DFT results

DFT-r2SCAN run on trigonal VCrAlC in P3̄m1 (remark: metallic, and in good metals electrons carry most of the heat) finished: bulk over shear modulus = 1.24, longitudinal sound speed = 8.13 km/s, transverse sound speed = 5.06 km/s, mean sound speed = 5.58 km/s, Debye temperature = 734 K, minimum lattice thermal conductivity = 2.0 W/(m K)
DFT-r2SCAN run on YScRu in P-62m (remark: metallic, and in good metals electrons carry most of the heat) finished: bulk over shear modulus = 3.09, longitudinal sound speed = 4.75 km/s, transverse sound speed = 2.26 km/s, mean sound speed = 2.54 km/s, Debye temperature = 272 K, minimum lattice thermal conductivity = 0.67 W/(m K)
DFT-r2SCAN run on monoclinic InGa₂AlO₆ in C2/c finished: bulk over shear modulus = 2.30, longitudinal sound speed = 7.11 km/s, transverse sound speed = 3.73 km/s, mean sound speed = 4.17 km/s, Debye temperature = 558 K, minimum lattice thermal conductivity = 1.6 W/(m K)
DFT-r2SCAN run on orthorhombic ScHf₂Co₄Si₄ in Immm (remark: metallic, and in good metals electrons carry most of the heat) finished: bulk over shear modulus = 1.52, longitudinal sound speed = 6.36 km/s, transverse sound speed = 3.76 km/s, mean sound speed = 4.17 km/s, Debye temperature = 517 K, minimum lattice thermal conductivity = 1.3 W/(m K)
DFT-r2SCAN run on monoclinic CuFeSe₄ in P2/m (remark: metallic, and in good metals electrons carry most of the heat) finished: bulk over shear modulus = 1.93, longitudinal sound speed = 4.28 km/s, transverse sound speed = 2.37 km/s, mean sound speed = 2.64 km/s, Debye temperature = 292 K, minimum lattice thermal conductivity = 0.69 W/(m K)
DFT-r2SCAN run on orthorhombic Co₆Ga₅Al in Cmmm (remark: metallic, and in good metals electrons carry most of the heat) finished: bulk over shear modulus = 1.93, longitudinal sound speed = 5.98 km/s, transverse sound speed = 3.31 km/s, mean sound speed = 3.69 km/s, Debye temperature = 485 K, minimum lattice thermal conductivity = 1.4 W/(m K)
DFT-r2SCAN run on HfFeSi2 in Immm (remark: metallic, and in good metals electrons carry most of the heat) finished: bulk over shear modulus = 1.32, longitudinal sound speed = 5.92 km/s, transverse sound speed = 3.63 km/s, mean sound speed = 4.01 km/s, Debye temperature = 496 K, minimum lattice thermal conductivity = 1.3 W/(m K)
r2SCAN+rVV10 run on orthorhombic Sr₂AlSbSe₅ in Cmc2₁ finished: bulk over shear modulus = 1.86, longitudinal sound speed = 3.94 km/s, transverse sound speed = 2.20 km/s, mean sound speed = 2.45 km/s, Debye temperature = 244 K, minimum lattice thermal conductivity = 0.52 W/(m K)